Computed values

At the PBEsol level, Co3Pd (P6_3/mmc) shows a plasma frequency of the majority-spin carriers of 4.9 eV, a N(E_F) for majority spin of 0.14 per eV per atom, an EPC constant λ (majority spin) of 0.069, a λ_tr (majority spin) of 0.067, a ħω_p (minority spin) of 2.6 eV and a minority-spin electronic density of states N_↓(E_F) of 0.49 per eV per atom.

According to r2SCAN, CrIrP (Pnma) has an ω_p of 0.35 eV, a v_F,rms of 1.46 ×10⁵ m/s, a ρ_0λ product of 679 ×10⁻¹⁶ Ω m², a lowest free-carrier plasma energy of 0.33 eV, a max. plasma freq. of 0.37 eV and a ρλ product along the best axis of 535 ×10⁻¹⁶ Ω m².

According to PBEsol, BeZn3S4 (P-43m) has a harmonic average of the effective mass of holes over crystal directions of 0.453 m_0, a Hill shear modulus of 40.23 GPa, a Young's modulus (Voigt–Reuss–Hill average) of 103.9 GPa, a C11 of 117.4 GPa, a C12 of 65.86 GPa and a C44 of 54.20 GPa.

At the PBEsol level, Ti2HfC (P6_3/mmc) shows a volumetric mass density of 7.975 g/cm^3, an average nearest-neighbour interatomic distance of 2.337 Å, a lattice constant a of 3.034 Å, a unit cell dimension c of 14.95 Å and an avg. NN distance at the Hf site (12 neighbors) of 3.073 Å.

According to r2SCAN, Dy3BeCrS7 (P6_3) (600 K) has a median group velocity v_g of the heat carriers in the most thermally resistive direction of 1.7 km s⁻¹ and a κ-weighted median phonon lifetime for transport along the least conductive direction of 6.9 ps.

According to r2SCAN, HfPdCuAl (F-43m) has a volume per atom of 15.5 Å^3/atom.

According to r2SCAN, RuAl3 (P42/mnm) has a band-gap shift per unit pressure of -32.3 meV/GPa, a calculated band gap volume deformation potential of 3.87 eV, a calculated change in the smallest direct energy gap per unit volumetric strain of 2.61 eV and a bulk modulus of 120 GPa.

According to r2SCAN+rVV10, Ag(HF2)F3 (P-1) has an E above hull of 43 meV atom⁻¹, a crystal binding energy relative to isolated atoms of 2.54 eV per atom and a volumetric mass density of 4.06 g/cm^3.

At the rev-vdW-DF2 level, a neutral vacancy on the N sublattice (site 6 of 6) in Hf6ZrCN6 (R3m) (simulation box of 42 atoms) shows a D(E) averaged from about 0.4 eV below to about 0.4 eV above E_F of 0.285 states/eV per atom.

According to RPA@r2SCAN, ZrNbMo (I4mm) has a formation energy per atom of -0.01 eV per atom.

According to r2SCAN+rVV10 with HSE06 band edges, a Ta2B(001) contact on LaCuOS(001) (remark: this method failed a lab check: a barrier's change between two metals on one substrate) has an n-type barrier height of 1.41 eV and a p-type barrier height of 1.45 eV.

According to r2SCAN, CaMgGe (F-43m) has an electron effective mass of 0.36 m_0.

According to r2SCAN+rVV10, Mn2TaTe3 (P2_1/m) has a 3d orbital population per Mn atom (occupied states) of 5.6, an occupied Mn 3d band centre relative to E_F of -3.14 eV, a 5d orbital population per Ta atom (occupied states) of 4.2, an occupied Ta 5d band centre relative to E_F of -2.71 eV, a 5s orbital population per Te atom (occupied states) of 1.8 and an occupied Te 5s band centre relative to E_F of -11.93 eV.

According to r2SCAN, HfTiN (Pmn2_1) has a Bader volume averaged over Hf sites of 17.4 Å3, a Bader volume averaged over Ti sites of 12.1 Å3 and a Bader volume averaged over N sites of 11.9 Å3.

At the PBEsol level, KVCl6 (R-3) shows a formation energy per atom of -1.30 eV per atom.

At the r2SCAN level, CaMgAu4Zn2 (R-3m) shows a volume-normalized absorption cross section of a small nanosphere in water (400–700 nm) of 21 μm²/μm³ and a volume-normalized absorption cross section of a small nanosphere in water (700–1350 nm) of 2.3 μm²/μm³.